Computed values

VBa2S3F2 [Pnma, #62] by r2SCAN -> root-mean-square displacement of sulfur atoms along a at 298 K 0.112 Å, rms displacement of S along the b axis at 298 K 0.111 Å, rms displacement of S along c at 298 K 0.127 Å, root-mean-square displacement of fluorine atoms along a at 298 K 0.112 Å, rms displacement of F along the b axis at 298 K 0.116 Å, rms displacement of F along c at 298 K 0.116 Å
Ag2GeO3 [Cmc21] by r2SCAN -> root-mean-square displacement of oxygen atoms along a at 298 K 0.140 Å, rms displacement of O along the b axis at 298 K 0.111 Å, rms displacement of O along c at 298 K 0.136 Å
Cu2SO4 [Fddd, #70] by r2SCAN+rVV10 -> root-mean-square displacement of copper atoms along a at 298 K 0.152 Å, rms displacement of Cu along the b axis at 298 K 0.087 Å, rms displacement of Cu along c at 298 K 0.148 Å, root-mean-square displacement of sulfur atoms along a at 298 K 0.103 Å, rms displacement of S along the b axis at 298 K 0.068 Å, rms displacement of S along c at 298 K 0.105 Å
scandium gallium oxide Sc3GaO [Cmcm, #63] by r2SCAN -> root-mean-square displacement of scandium atoms along a at 298 K 0.072 Å, rms displacement of Sc along the b axis at 298 K 0.076 Å, rms displacement of Sc along c at 298 K 0.072 Å, root-mean-square displacement of gallium atoms along a at 298 K 0.099 Å, rms displacement of Ga along the b axis at 298 K 0.078 Å, rms displacement of Ga along c at 298 K 0.075 Å
Ni2Co(PO4)2 [P21] by r2SCAN+U -> root-mean-square displacement of phosphorus atoms along a at 298 K 0.067 Å, rms displacement of P along the b axis at 298 K 0.060 Å, rms displacement of P along c at 298 K 0.064 Å, root-mean-square displacement of oxygen atoms along a at 298 K 0.084 Å, rms displacement of O along the b axis at 298 K 0.076 Å, rms displacement of O along c at 298 K 0.082 Å
yttrium rhodium oxide YRhO3 [Pnma, #62] by r2SCAN -> root-mean-square displacement of yttrium atoms along a at 298 K 0.060 Å, rms displacement of Y along the b axis at 298 K 0.076 Å, rms displacement of Y along c at 298 K 0.068 Å, root-mean-square displacement of rhodium atoms along a at 298 K 0.051 Å, rms displacement of Rh along the b axis at 298 K 0.055 Å, rms displacement of Rh along c at 298 K 0.056 Å
calcium ruthenium germanide CaRu2Ge2 [I4/mmm, #139] by r2SCAN -> rms displacement of Ca along c at 298 K 0.096 Å, r.m.s. amplitude of thermal vibration of Ca transverse to the c-axis at T = 298 K 0.098 Å, rms displacement of Ru along c at 298 K 0.073 Å, r.m.s. amplitude of thermal vibration of Ru transverse to the c-axis at T = 298 K 0.064 Å, rms displacement of Ge along c at 298 K 0.079 Å, r.m.s. amplitude of thermal vibration of Ge transverse to the c-axis at T = 298 K 0.068 Å
ZnGaCrO4 [Imma] by r2SCAN+U -> root-mean-square displacement of chromium atoms along a at 298 K 0.057 Å, rms displacement of Cr along the b axis at 298 K 0.055 Å, rms displacement of Cr along c at 298 K 0.056 Å, root-mean-square displacement of oxygen atoms along a at 298 K 0.066 Å, rms displacement of O along the b axis at 298 K 0.066 Å, rms displacement of O along c at 298 K 0.066 Å
BaNi2Ge [Pmmn] by r2SCAN -> root-mean-square displacement of barium atoms along a at 298 K 0.120 Å, rms displacement of Ba along the b axis at 298 K 0.127 Å, rms displacement of Ba along c at 298 K 0.109 Å, root-mean-square displacement of nickel atoms along a at 298 K 0.083 Å, rms displacement of Ni along the b axis at 298 K 0.088 Å, rms displacement of Ni along c at 298 K 0.117 Å
Zn2Ba2AsPO [Cm, #8] by r2SCAN -> root-mean-square displacement of oxygen atoms along a at 298 K 0.085 Å, rms displacement of O along the b axis at 298 K 0.113 Å, rms displacement of O along c at 298 K 0.113 Å
calcium tantalum oxide CaTa2O6 [P42/mnm, #136] by r2SCAN -> rms displacement of Ca along c at 298 K 0.064 Å, r.m.s. amplitude of thermal vibration of Ca transverse to the c-axis at T = 298 K 0.094 Å, rms displacement of Ta along c at 298 K 0.056 Å, r.m.s. amplitude of thermal vibration of Ta transverse to the c-axis at T = 298 K 0.077 Å, rms displacement of O along c at 298 K 0.076 Å, r.m.s. amplitude of thermal vibration of O transverse to the c-axis at T = 298 K 0.087 Å
LaAsS [Pnma, #62] by r2SCAN -> root-mean-square displacement of lanthanum atoms along a at 298 K 0.082 Å, rms displacement of La along the b axis at 298 K 0.072 Å, rms displacement of La along c at 298 K 0.075 Å, root-mean-square displacement of arsenic atoms along a at 298 K 0.085 Å, rms displacement of As along the b axis at 298 K 0.090 Å, rms displacement of As along c at 298 K 0.090 Å
MnGeTeO6 [P312, #149] by r2SCAN+U -> rms displacement of Mn along c at 298 K 0.078 Å, r.m.s. amplitude of thermal vibration of Mn transverse to the c-axis at T = 298 K 0.084 Å, rms displacement of Ge along c at 298 K 0.073 Å, r.m.s. amplitude of thermal vibration of Ge transverse to the c-axis at T = 298 K 0.057 Å, rms displacement of Te along c at 298 K 0.065 Å, r.m.s. amplitude of thermal vibration of Te transverse to the c-axis at T = 298 K 0.054 Å
Na4P2S6 [C2/m] by r2SCAN -> root-mean-square displacement of sodium atoms along a at 298 K 0.153 Å, rms displacement of Na along the b axis at 298 K 0.156 Å, rms displacement of Na along c at 298 K 0.148 Å, root-mean-square displacement of phosphorus atoms along a at 298 K 0.106 Å, rms displacement of P along the b axis at 298 K 0.103 Å, rms displacement of P along c at 298 K 0.102 Å
BiTiSbO6 [P312] by r2SCAN -> rms displacement of O along c at 298 K 0.089 Å, r.m.s. amplitude of thermal vibration of O transverse to the c-axis at T = 298 K 0.083 Å
bismuth tin selenide Bi2Sn4Se7 [C2/m, #12] by r2SCAN+rVV10 -> root-mean-square displacement of selenium atoms along a at 298 K 0.114 Å, rms displacement of Se along the b axis at 298 K 0.148 Å, rms displacement of Se along c at 298 K 0.117 Å
YbI2 [P-3m1] by r2SCAN+rVV10 -> rms displacement of Yb along c at 298 K 0.170 Å, r.m.s. amplitude of thermal vibration of Yb transverse to the c-axis at T = 298 K 0.131 Å, rms displacement of I along c at 298 K 0.146 Å, r.m.s. amplitude of thermal vibration of I transverse to the c-axis at T = 298 K 0.144 Å
barium cobalt fluoride Ba2CoF6 [P-1, #2] by r2SCAN+U -> root-mean-square displacement of fluorine atoms along a at 298 K 0.124 Å, rms displacement of F along the b axis at 298 K 0.124 Å, rms displacement of F along c at 298 K 0.128 Å
PdSiF6 [R-3] by r2SCAN -> rms displacement of Pd along c at 298 K 0.081 Å, r.m.s. amplitude of thermal vibration of Pd transverse to the c-axis at T = 298 K 0.082 Å, rms displacement of Si along c at 298 K 0.074 Å, r.m.s. amplitude of thermal vibration of Si transverse to the c-axis at T = 298 K 0.078 Å, rms displacement of F along c at 298 K 0.109 Å, r.m.s. amplitude of thermal vibration of F transverse to the c-axis at T = 298 K 0.104 Å
AgCoF3 [R-3c] by r2SCAN+U -> rms displacement of Ag along c at 298 K 0.161 Å, r.m.s. amplitude of thermal vibration of Ag transverse to the c-axis at T = 298 K 0.124 Å, rms displacement of Co along c at 298 K 0.096 Å, r.m.s. amplitude of thermal vibration of Co transverse to the c-axis at T = 298 K 0.085 Å, rms displacement of F along c at 298 K 0.164 Å, r.m.s. amplitude of thermal vibration of F transverse to the c-axis at T = 298 K 0.133 Å
C4H12Cl2FeO4 [P21/c] by r2SCAN+rVV10 -> root-mean-square displacement of carbon atoms along a at 298 K 0.135 Å, rms displacement of C along the b axis at 298 K 0.155 Å, rms displacement of C along c at 298 K 0.158 Å, root-mean-square displacement of oxygen atoms along a at 298 K 0.150 Å, rms displacement of O along the b axis at 298 K 0.151 Å, rms displacement of O along c at 298 K 0.145 Å